crystal, space group, theory, result
Pb8Cr7OsO32, P1, r2SCAN, E_f -1.7 eV per atom
cubic perovskite RbNiF3, -, r2SCAN+U, F_vib(50 K) 42 meV per atom; F_vib(100 K) 40 meV per atom; F_vib(200 K) 26 meV per atom; F_vib(298 K) 3 meV per atom; F_vib(600 K) -109 meV per atom; F_vib(1000 K) -317 meV per atom
Bi16O25, I-42m, r2SCAN, Bi 6s orbital occupancy per atom 1.7; occupied Bi 6s band centre relative to the VBM -8.42 eV; Bi 6p orbital occupancy per atom 1.4; occupied Bi 6p band centre relative to the VBM -3.73 eV; O 2p orbital occupancy per atom 5.0; occupied O 2p band centre relative to the VBM -2.63 eV
ZnMnGa4Se8, C2, HSE06, calculated minimum direct band gap 2.59 eV